Calculated properties

1. ZrTaNb₁₄ (space group Cmmm, orthorhombic): r2SCAN maximum ρλ over the transport axes 8.18 ×10⁻¹⁶ Ω m²
2. Ba₆PtIn₂O (space group Fm-3m, cubic): r2SCAN magnetic moment 0.2 μ_B/atom
3. Mg₂Ni₃P (space group P6₃/mmc, hexagonal): r2SCAN CIELAB lightness L* 74, redness (a*) 4, b* (CIELAB color) -5, CIELAB chroma C* 6
4. SrCaCu2O4 (space group I4/mmm): r2SCAN+U energy above the hull (EAH) 29 meV/atom, density 5.30 g/cm³
5. Li₄UO₅ (space group I4/m, tetragonal): HSE06 calculated band-gap energy 4.0 eV
6. Ag₂CdSiTeS₃ (space group Cm, monoclinic): r2SCAN square root of the 1D mean-square displacement of Cd at 0 K 4.9 pm, square root of the 1D mean-square displacement of Cd at 300 K 14.6 pm, square root of the 1D mean-square displacement of Te at 0 K 4.2 pm, square root of the 1D mean-square displacement of Te at 300 K 13.1 pm
7. HfMoGa₆ (space group P4/mmm, tetragonal): r2SCAN free-carrier plasma frequency 3.09 eV, √⟨v_F²⟩ 4.19 ×10⁵ m/s, ρλ 24.6 ×10⁻¹⁶ Ω m², minimum plasma frequency 2.68 eV, largest principal value of ω_p 3.27 eV, ρλ along the most favorable axis 22.9 ×10⁻¹⁶ Ω m²
8. In₂O(PO₄) (space group P-1, triclinic), substitutional S impurity at the O site (S_{O}), on the 2i (0.26, 0.99, 0.04) site: r2SCAN with HSE06 band edges PL FWHM (300 K, electron capture, initial charge +1) 0.59 eV
9. Mg₂(OH)₃Cl (space group Pnma, orthorhombic): r2SCAN calculated band-gap energy 5.8 eV
10. HfTa₅Mo₄ (space group P4/mmm, tetragonal): r2SCAN interband ε_2 averaged over 800–2500 nm 49
11. FrBa₂Nb₃O₁₀ (space group P4/mmm, tetragonal): r2SCAN calculated band-gap energy 1.9 eV
12. hexagonal WC (11-20) grown on orthorhombic ScAlN₂ (100) [wurtzite (11-20)]: r2SCAN+rVV10 (remark: this method failed a lab check: work of separation) separation work 2.58 J/m2
13. glassy Zr–Ca–B–P (69 at.% Zr, 19 at.% Ca, 7 at.% B and 5 at.% P): r2SCAN (remark: a learned potential made the glass; the alloy has partly unmixed) harmonic specific heat at 100 K 0.232 kJ/(kg K), harmonic specific heat at 150 K 0.279 kJ/(kg K), harmonic specific heat at 200 K 0.302 kJ/(kg K), harmonic specific heat at 250 K 0.314 kJ/(kg K), harmonic specific heat at 300 K 0.322 kJ/(kg K), harmonic specific heat at 400 K 0.330 kJ/(kg K)
14. La₂Pd₃Al (space group P6₃/mmc, hexagonal): r2SCAN calculated band-gap energy 0.0 eV
15. Li2AgRuF8 (space group Cmmm), 99Ru Mössbauer spectrum: r2SCAN Ru isomer shift δ (vs. Ru metal) -0.23 mm/s, nuclear quadrupole coupling constant of ruthenium 0.86 mm/s, EFG V_zz (Ru) 11.1 ×10²¹ V/m², (V_xx − V_yy)/V_zz at the Ru site 0.16
16. Gd₇TmGa₈O₂₄ (space group Cm, monoclinic): r2SCAN (remark: 4f levels left out) calculated band-gap energy 4.7 eV
17. Cs₂ReBrCl₅ (space group I4mm, tetragonal): r2SCAN+rVV10 EFG V_zz (Cs) -1.13 ×10²¹ V/m², (V_xx − V_yy)/V_zz at the Cs site 0.20, magnitude of e²qQ/h at the Cs site 0.093 MHz, highest Cs NQR frequency 0.020 MHz, EFG V_zz (Re) 3.01 ×10²¹ V/m², (V_xx − V_yy)/V_zz at the Re site 0.00
18. Ca₂Al₂Hf₂O₉ (space group Pbcn, orthorhombic), O-site vacancy (V_{O}), on the 8d position, fractional coordinates 0.01, 0.23, 0.93: r2SCAN with HSE06 band edges (remark: further charges may be stable) free-to-bound emission linewidth at 300 K (hole capture in charge state 0) 0.72 eV
19. ScVF₆ (space group Fm-3m, cubic): r2SCAN+U density 2.83 g/cm³, decomposition energy ΔE_d (compound minus competing phases) 6 meV/atom
20. LaAc₄S₅ (space group I4/m, tetragonal): r2SCAN+rVV10 calculated band-gap energy 0.0 eV
21. CsCuPS₃ (space group P2₁/c, monoclinic): r2SCAN+rVV10 n-type DOS effective mass 2.1 m₀, conduction band effective density of states N_c at 300 K 7.6e+19 cm⁻³, energy offset of the second conduction band from the first 0.01 eV, hole effective mass 3.5 m₀, effective hole mass for density of states calculations 3.3 m₀, effective valence band density of states (300 K) 1.5e+20 cm⁻³
22. NiCr₅O₉ (space group P-3, trigonal): r2SCAN+U EFG V_zz (Ni) 0.25 ×10²¹ V/m², (V_xx − V_yy)/V_zz at the Ni site 0.00, magnitude of e²qQ/h at the Ni site 0.990 MHz, highest Ni NQR frequency 0.495 MHz
23. Mg3HfIn4 (space group I4/mmm): r2SCAN single-crystal elastic constant C11 99.7 GPa, single-crystal elastic constant C12 31.8 GPa, single-crystal elastic constant C13 47.1 GPa, single-crystal elastic constant C33 96.9 GPa, single-crystal elastic constant C44 15.6 GPa, single-crystal elastic constant C66 40.7 GPa
24. Ag (space group Fm-3m), dilute Cr solute: r2SCAN (remark: it replaces Ag) dissolution energy from the elemental solute 0.70 eV, solution energy referenced to the solute chemical potential at saturation 0.70 eV, volume change -0.6 Å³ per solute atom, impurity magnetic moment 4.0 Bohr magnetons
25. BaSe₂S (space group P-42₁m, tetragonal): r2SCAN+rVV10 and r2SCAN strongest infrared line wavenumber 124 cm⁻¹, integrated molar absorption coefficient of the strongest IR band 173 km/mol, ΣI_IR 421 km/mol, highest polar LO phonon frequency 365 cm⁻¹
26. bronze-phase titanium dioxide, substitutional Ga impurity at the Ti site (Ga_{Ti}), on the 4i (0.19, 0, 0.78) site: r2SCAN with HSE06 band edges (remark: further charges may be stable) 0–0 transition energy for electron capture starting from charge state 0 3.29 eV, Franck–Condon shift for electron capture at charge 0 1.30 eV, average phonon energy ⟨ħω⟩ for electron trapping at a defect of charge 0 63 meV, Huang–Rhys factor (lower bound) for electron capture in the 0 charge state 20.5, classical barrier for nonradiative electron capture in the 0 charge state 0.77 eV, luminescence band maximum for radiative capture of an electron by the defect with charge 0 1.99 eV
27. CeHTe (space group P-6m2): r2SCAN electron mass m* in the basal (ab) plane 2.1 m₀, electron effective mass m_e* along the c direction 2.3 m₀
28. Mg₂In (space group Immm, orthorhombic): r2SCAN modulus of elasticity in shear 19.1 GPa, E 50.2 GPa, negative ratio of transverse to axial strain 0.32, density 4.01 g/cm³, B 45.6 GPa, universal anisotropy 0.27
29. AgMgMnCl₆ (space group P-31c, trigonal): r2SCAN+U Mn–Cl nearest-neighbor distance 2.45 Å, Mg–Cl nearest-neighbor distance 2.50 Å, Ag–Cl nearest-neighbor distance 2.68 Å
30. film of Tl₃Fe on a-Al₂O₃: r2SCAN (remark: a learned potential made the glass; this method failed a lab check: effective work function on HfO₂) effective work function 3.828 eV
31. C15 ZrNi₂: LDA (remark: doubtful: it includes the strain energy of another functional's geometry) formation energy -0.4 eV/atom
32. YAgAuSi2 (space group I-4m2): r2SCAN Y 4d projected DOS at the Fermi level (states/eV per Y atom) 0.37, Ag 4d projected DOS at the Fermi level (states/eV per Ag atom) 0.047, Au 5d projected DOS at the Fermi level (states/eV per Au atom) 0.060, Si 3p projected DOS at the Fermi level (states/eV per Si atom) 0.18